Calculated properties

With r²SCAN, we obtain for Mo5As4 (I4/m) a surface energy of the lowest termination of the easiest face of 0.81 J/m² and a work function of the lowest termination of the easiest face of 4.59 eV.